* ilmenite CdSnO3: r2SCAN+D3(BJ) theoretical band gap 1.85 eV; vs experiment: band gap = 3.07 eV (ilmenite)
* tetragonal In2AlPSb2 [No. 119]: PET-OMAD-S (machine-learned potential) lowest optical phonon at the zone centre (negative if imaginary) 48.90 cm⁻¹
* Sn4SiTe6 [Cc]: r2SCAN+rVV10 electron density of states mass 2.4 m_e, effective density of conduction states at 300 K 9.5e+19 per cm³, distance to the next conduction band 0.00 eV, hole mass 0.32 m_e, hole density of states mass 0.86 m_e, effective density of valence states at 300 K 2e+19 per cm³
* orthorhombic Na3NbS2Se2 [No. 42], P_Se defect, 1 in 8: DFT (PBEsol) substitution energy 2.57 eV
* crystalline TiW/a-ZrO2 gate stack, with 7 O/nm² at the interface: r2SCAN with HSE06 band edges (remark: a learned potential made the glass; doubtful) hole barrier 3.832 eV
* hexagonal CdS, Dy_Cd defect, in the growth that favours it most: r2SCAN+rVV10 with HSE06 band edges (remark: further charges may be stable) formation energy with Fermi level in mid gap 0.30 eV
* hexagonal ScGaO3 [No. 194]: hybrid DFT (HSE06) electronic permittivity 3.83, refractive index 1.96, birefringence 0.042, reflectance below the gap 0.105, electronic polarisability 6.37 Å³ per formula unit
* 1T-TaSe2/1L MoSe2 junction: r2SCAN+rVV10 with HSE06 band edges (remark: this method failed a lab check: a barrier's change between two contacts, against spectra) electron barrier 1.09 eV, hole barrier 0.716 eV
* orthorhombic Hf2ZrFe6Al3 [No. 71]: DFT (PBEsol) volume 13.2 Å³/atom
* monoclinic ZnHg2S2Se [No. 5]: DFT (r2SCAN) (remark: doubtful: it relaxed to a cell whose proportions differ from the given one's by over 8%) volume 23.9 Å³/atom
* tetragonal Cs2AuBr5 [No. 107]: r2SCAN+rVV10 hole mass (in the ab plane) 2.5 m_e, hole mass (along c) 2.3 m_e
* triclinic K2CuCoCl6 [No. 2]: r2SCAN+U net magnetic moment 0.00 μB/atom
* triclinic Li2Mn2OF6 [No. 2]: r2SCAN+U net magnetic moment 0.73 μB/atom
* cubic MnCo [No. 221], +2.4% biaxial strain in the (110) plane: DFT (PBEsol) (remark: without LO-TO splitting) highest zone-center phonon frequency 273 cm-1
* monoclinic Hf3TaS2Te5Se [No. 6], +3% biaxial strain in the (010) plane, other dimensions held: r2SCAN+D3(BJ) density of states within about 0.4 eV of the Fermi level 0.383 states/eV per atom, energy relative to the unstrained cell 10.41 meV/atom, mean in-plane stress, positive in tension 1.877 GPa
* rhombohedral ZnAlAsS [No. 160]: DFT (PBEsol) bulk modulus 73 GPa
* Ba3SrBi2O9 [P-3m1], electrons: r2SCAN + spin-orbit coupling (remark: The undoped crystal's own electrons and holes change the coefficient by 10 μV/K or more up to 10¹⁹ per cm³ at 900 K, and the second set's often at heavier doping and lower temperature too. Those values hang on the gap, and on giving electrons and holes the same relaxation time. r2SCAN usually makes a gap too narrow) Seebeck coefficient at 900 K (doping 1e+18 per cm³) -297 μV/K, Seebeck coefficient at 900 K (doping 1e+19 per cm³) -262 μV/K, Seebeck coefficient at 900 K (doping 1e+20 per cm³) -112 μV/K
* RuCuZn4 [Cmmm]: DFT (r2SCAN) electrons per atom (filled shells, Ru 4d) 8.2, band centre from the Fermi level (filled shells, Ru 4d) -1.93 eV, electrons per atom (filled shells, Cu 3d) 9.8, band centre from the Fermi level (filled shells, Cu 3d) -3.39 eV, electrons per atom (filled shells, Zn 3d) 10, band centre from the Fermi level (filled shells, Zn 3d) -7.11 eV
* orthorhombic TiAl2 [No. 65], at 600 K: DFT (r2SCAN) cubic forces at classical thermal displacements percent of harmonic 17, four phonon percent of heat carrying phonons scattering 17, tunnelling percent of conductivity 3
* P-6m2 NbN(10-10) on R-3 Zn2SiO4(11-20): r2SCAN+rVV10 (remark: this method failed a lab check: work of separation) work of separation 1.02 J/m²
* CsCuC2 [P4/mmm]: DFT (LDA) lowest optical phonon at the zone centre (negative if imaginary) 13.14 cm⁻¹
* tetragonal MgPdZn2 [No. 139]: DFT (r2SCAN) mean Bader charge (Mg) 1.59 e, mean Bader charge (Pd) -1.22 e, mean Bader charge (Zn) -0.18 e
* tetragonal LuOsSi3 [No. 107]: optB86b-vdW formation energy -0.50 eV/atom
* YPd2Sn [Fm-3m], (110) surface, 7.1 Å film: HISS density of states within about 0.2 eV of the Fermi level 0.294 states/eV per atom
* rhombohedral LaY3(BO3)4 [No. 155]: DFT (r2SCAN) electron mass (in the ab plane) 27 m_e, electron mass (along c) 47 m_e
* tetragonal Pd7GaTe2 [No. 139]: DFT (r2SCAN) resistivity times mean free path along worst axis 37.3 ×10⁻¹⁶ Ω m²
* cubic YMg2Zn [No. 216]: DFT (r2SCAN) colour CIELAB (L*) 77, colour CIELAB (a*) 2, colour CIELAB (b*) -4, colour CIELAB (C*) 4
* tetragonal Ba2CuO2Se [No. 123]: DFT (r2SCAN) resistivity times mean free path along worst axis 447 ×10⁻¹⁶ Ω m²
* C12H11Br2CuN3 [P21]: r2SCAN+rVV10 energy above hull 281 meV/atom, cohesive energy 4.83 eV/atom, density 2.21 g/cm³
* trigonal ZnBr2 [No. 164]: HSE06+D3 lowest optical phonon at the zone centre (negative if imaginary) 74.05 cm⁻¹
* trigonal Ba2Bi2O5 [No. 147]: r2SCAN+rVV10 volume 27.1 Å³/atom
* Mn2Al3 [P4132], (210) surface: DFT (r2SCAN) surface energy 1.53 J/m2